DFT results

compound; space group; functional; result
CoKS2; C2/c; r2SCAN+rVV10; unit cell volume (Z = 4) 368.5 Å³
NbTaCN; Pm; DFT (PBEsol); "unit cell volume 106.4 Å³; number of atoms in the cell 8; volume per atom 13.29 Å³"
Ga4Ta3; Immm; HSE12; "unit cell volume 226.0 Å³; number of atoms in the cell 14"
Mo3Ta; P2/m; r2SCAN meta-GGA; "unit cell volume 64.60 Å³; number of atoms in the cell 4"
HfRhCo4; F-43m; DFT (PBEsol); "unit cell volume 297.5 Å³; number of formula units Z 4"
Ag2NiSn; Pmm2; DFT (PBEsol); "unit cell volume 129.3 Å³; number of formula units Z 2; volume per atom 16.16 Å³"
P2TeSeS; C2/m; PET-OMat-S+D3(BJ) (machine-learned potential); unit cell volume (20 atoms) 445.2 Å³
PbCa2O4; Pbam; MACE-MPA-0 (machine-learned potential); "unit cell volume (14 atoms) 200.3 Å³; volume per atom 14.31 Å³"